Q: What does r²SCAN give for NaAl₂TaN₄ [R3̄m]?
A: The theoretical density is 5.71 g/cm^3, the formation energy ΔEcp relative to the most competing phases is 124 meV/atom and the cohesive energy is 5.67 eV/atom.

Q: What does HSE06 give for ZnCd2S2Se [P1]?
A: The theoretical density is 5.472 g/cm^3, the mean nearest-neighbour (NN) spacing is 2.469 angstrom, the unit cell dimension a is 4.002 angstrom, the lattice parameter b is 6.999 angstrom, the unit-cell edge length c is 10.20 angstrom and the average distance from the Zn site to its 2 nearest neighbors is 2.407 angstrom.

Task: estimate the PBEsol result for CeMnCuGe₂ [I4̄m2].
Answer: theoretical density 7.816 g/cm^3, mean nearest-neighbour (NN) spacing 2.574 angstrom, unit cell dimension a 4.064 angstrom and average distance from the Cu site to its 4 nearest neighbors 2.434 angstrom

Task: estimate the r²SCAN result for a-B₂₅Co₃₂Fe₄₃ (remark: a learned potential made the glass).
Answer: density (d) 7.660 g/cm^3, average atomic coordination 12.155, bond length (mean) 2.424 angstrom and formation energy per atom -0.020 eV/atom